{"formula": "zinc-blende SnC", "xc": "MACE-MPA-0+D3(BJ) (machine-learned potential)", "cell volume V (8 atoms) [Å³]": 126.0}
{"formula": "In2Si2TeS5", "sg": "Cm", "xc": "HSE06+D3(BJ)", "cell volume V (20 atoms) [Å³]": 445.2}
{"formula": "Rb2FeIr3As4", "sg": "C222", "xc": "r2SCAN", "cell volume V (Z = 2) [Å³]": 446.9, "volume per atom [Å³]": 22.35}
{"formula": "LaZnSbO", "sg": "P4/nmm", "xc": "r2SCAN", "cell volume V (Z = 2) [Å³]": 171.6}
{"formula": "Rb2ZnF2I2", "sg": "I4/mmm", "xc": "PBEsol", "cell volume V (14 atoms) [Å³]": 367.4, "volume per atom [Å³]": 26.25}
{"formula": "InAl3N3P", "sg": "Amm2", "xc": "vdW-DF2", "cell volume V (16 atoms) [Å³]": 235.3}
{"formula": "GaAl2B2P5", "sg": "Imm2", "xc": "PET-OMAD-S (machine-learned potential)", "cell volume V (20 atoms) [Å³]": 328.8, "volume per atom [Å³]": 16.44}
{"formula": "Zr2Ni3Si", "sg": "R-3m", "xc": "r2SCAN", "cell volume V (hexagonal axes) [Å³]": 250.4, "number of formula units Z": 3, "volume per atom [Å³]": 13.91}
{"formula": "ZrNb3C", "sg": "Pnma", "xc": "r2SCAN", "cell volume V [Å³]": 323.8, "number of atoms in the cell": 20}
{"formula": "Ga7P2As4Sb", "sg": "R3m", "xc": "r2SCAN", "cell volume V (hexagonal axes) [Å³]": 959.3, "number of formula units Z": 3}
{"formula": "Ti2AuSi2", "sg": "P4/mbm", "xc": "r2SCAN", "cell volume V [Å³]": 151.0, "number of formula units Z": 2}
{"formula": "WCr2", "sg": "I4/mmm", "xc": "PBEsol", "cell volume V [Å³]": 76.51, "number of formula units Z": 2}
{"formula": "fluorite TiO2", "sg": "Fm-3m", "xc": "LAK", "cell volume V (12 atoms) [Å³]": 113.2}
{"formula": "HgZn4S3Se2", "sg": "Imm2", "xc": "PET-OMat-S (machine-learned potential)", "cell volume V [Å³]": 455.6, "number of atoms in the cell": 20, "volume per atom [Å³]": 22.78}
{"formula": "Sr3Cu2Mg2P4", "sg": "P-3m1", "xc": "r2SCAN", "cell volume V [Å³]": 239.4, "number of atoms in the cell": 11, "volume per atom [Å³]": 21.76}
{"formula": "W3ReO12", "sg": "P4/mmm", "xc": "PBEsol", "cell volume V [Å³]": 219.1, "number of formula units Z": 1}
{"formula": "ZrTiNi2Ge2", "sg": "Pmn21", "xc": "SevenNet-0 (machine-learned potential)", "cell volume V [Å³]": 179.5, "number of formula units Z": 2}
{"formula": "CsSn2I4Cl", "sg": "I4/mcm", "xc": "r2SCAN", "cell volume V [Å³]": 1284, "number of atoms in the cell": 32, "volume per atom [Å³]": 40.13}
{"formula": "LuInTe2", "sg": "Cm", "xc": "PET-OMAD-S (machine-learned potential)", "cell volume V [Å³]": 247.8, "number of atoms in the cell": 8, "volume per atom [Å³]": 30.97}
{"formula": "WMo2C3", "sg": "P-6m2", "xc": "PBE", "cell volume V [Å³]": 125.2, "number of atoms in the cell": 12, "volume per atom [Å³]": 10.43}
{"formula": "4H-Ge", "xc": "optB88-vdW", "cell volume V (8 atoms) [Å³]": 193.8}
{"formula": "Ba3La", "sg": "P-6m2", "xc": "r2SCAN", "cell volume V (4 atoms) [Å³]": 219.4}
{"formula": "YGeTaO6", "sg": "P-31m", "xc": "HSE06", "cell volume V [Å³]": 220.2, "number of atoms in the cell": 18}
{"formula": "IrPt3", "sg": "Pm-3m", "xc": "vdW-DF3-opt1", "cell volume V [Å³]": 59.84, "number of formula units Z": 1, "volume per atom [Å³]": 14.96}